r2SCAN run on La2Pd6AuB [C2/m] finished: density of states at the Fermi energy including spin-orbit interaction = 0.27 per eV per atom
r2SCAN run on Sr3PtIn3 [No. 12] finished: density of states at the Fermi energy including spin-orbit interaction = 0.58 per eV per atom
r2SCAN run on La2CuAu [Pmc21] finished: density of states at the Fermi energy including spin-orbit interaction = 0.55 per eV per atom
r²SCAN+rVV10 run on Sr6RhBi2 [No. 14] finished: density of states at the Fermi energy including spin-orbit interaction = 0.22 per eV per atom